First-principles data

DFT (r2SCAN) run on PaPuO4 (space group R-3m, #166) finished: electron band mass = 3.60 m_e
DFT (r2SCAN) run on ErAgS2 (space group I41md, #109) finished: electron band mass = 0.29 m_e
SOGGA11 run on NaLaSnO4 (space group P4/nmm) finished: electron band mass = 0.47 m_e
DFT (r2SCAN) run on CuCrHfS4 (space group P2, #3) finished: electron band mass = 1.20 m_e